Simulation summary

MgIn2SiSe6 [R-3] was studied in r²SCAN, where its computed electronic band gap equals 0.38 eV. Within HSE, Cs2LiSbCl6 [Fm-3m] is found to have a computed electronic band gap of 3.74 eV. Within r²SCAN, Ti2MnGa [P4/mmm] is found to have a computed electronic band gap of 0.00 eV. Within r²SCAN+rVV10, Y6Ag4AlGa [C2/m] is found to have a computed electronic band gap of 0.00 eV. MgGa2SiN4 [I-42m] (at 6 GPa) was studied in evGW0@r²SCAN, where its computed electronic band gap equals 5.06 eV. La2Pd2GeBi [P-6m2] was studied in r²SCAN, where its computed electronic band gap equals 0.00 eV. Within HSE, Cu2GeO3 [Imm2] is found to have a computed electronic band gap of 1.30 eV. LiMn2P5O16 [Pc] was studied in r²SCAN+U, where its computed electronic band gap equals 1.38 eV. Within HSE, In4AlPBi4 [I-4m2] is found to have a computed electronic band gap of 0.00 eV. Sr8Sb5Br [I-4] was studied in HSE, where its computed electronic band gap equals 1.57 eV. CaMg2Sb2 [P-3m1] (+3% biaxial strain in the (0001) plane, other dimensions held) was studied in HSE06@PBE, where its computed electronic band gap equals 1.16 eV. Within r²SCAN, tetragonal copper nitroprusside (FeCuC5N6O) (-2.4% biaxial strain in the (001) plane) is found to have a computed electronic band gap of 1.91 eV. Within HSE, RuRh2Pt9 [P4/mmm] is found to have a computed electronic band gap of 0.00 eV. Co2Sn3Pb [Fmm2] was studied in GGA-PBEsol, where its computed electronic band gap equals 0.00 eV. Within HSE, Rb3Ac2AuS4 [P21/c] is found to have a computed electronic band gap of 1.80 eV. AgCmSe2 [P-421m] was studied in r²SCAN+rVV10, where its computed electronic band gap equals 1.37 eV.